Formula & Space group & Functional & Remark & Result \\
\hline
Li4Mn2AgAs3 & Pmm2 & DFT-r2SCAN & - & total spin moment 0.00 μB per formula unit \\
In3P4H3 & P63mc & DFT-HSE06 & - & total magnetic moment 0.00 μB per formula unit \\
BiCrO3 & R32 & PBE+U & another spin order may be lower & total spin moment per formula unit 3.0 μB \\
Na$_4$CrSeCl$_3$ & P4/nmm & DFT-r2SCAN & - & magnetic moment per formula unit 0.00 μB \\
ZrMnNi & Amm2 & DFT-r2SCAN & - & magnetic moment 2.59 μB per formula unit \\
Pd$_2$Zn & I4/mmm & DFT-r2SCAN & - & magnetic moment per formula unit 0.00 μB \\
GdAs & Fm-3m & r2SCAN+rVV10 & in its own antiferromagnetic order & magnetic moment per formula unit 0.00 μB \\
Nd2PdGe3 & Pmm2 & DFT-r2SCAN & 4f moments left out & net moment 0.00 μB/formula unit \\
CaBi$_2$O(BO$_3$)$_2$ & Pnma & r2SCAN+rVV10 & - & net magnetic moment 0.00 μB/formula unit \\
ZrFe2Al & Immm & HSEsol & doubtful: the cells may be in different spin or electronic states, so their differences needn't come from the stated change; another spin order may be lower & total spin moment 5.19 μB/formula unit \\
Ba$_{15}$CdZr$_{12}$Ti$_4$O$_{48}$ & Cm & r2SCANh & - & magnetic moment per formula unit 0.00 μB \\
PSBr & Ama2 & r2SCAN+D4 & - & net magnetic moment per formula unit 0.00 μB \\
MnNi$_3$Ga & Amm2 & DFT-r2SCAN & - & net moment 4.67 μB per formula unit \\
Cs$_4$RhO$_4$ & C2/m & AM05 & another spin order may be lower & net magnetic moment 3.00 μB/formula unit \\
Li3RhAl2 & P3m1 & DFT-r2SCAN & - & net magnetic moment per formula unit 0.00 μB \\
PrMgPt & P-62m & DFT-r2SCAN & 4f moments left out & total magnetic moment per formula unit 0.00 μB \\
MgAl$_2$ & I4$_1$/amd & DFT-r2SCAN & - & magnetic moment per formula unit 0.00 μB \\
LiAgIn2Te4 & I-4 & DFT-r2SCAN & - & net magnetic moment 0.00 μB per formula unit \\
K$_3$Au$_3$P$_2$ & R-3m & r2SCAN+rVV10 & - & magnetic moment per formula unit 0.00 μB \\
NiSc$_2$S$_4$ & C2/m & rVV10 & not the ground state & total magnetic moment 0.00 μB per formula unit \\
Mo$_2$TiCrN$_4$ & P2/m & DFT-PBE & - & magnetic moment 0.00 μB/formula unit \\
RbCuZrS3 & Cmmm & r2SCAN+rVV10 & - & total spin moment 0.00 μB/formula unit \\
ZnBe$_2$Te$_3$ & Cc & optB86b-vdW & - & net magnetic moment 0.00 μB per formula unit \\
Fe$_{10}$GaB$_3$ & Fm-3m & DFT-r2SCAN & - & magnetic moment 23.55 μB per formula unit \\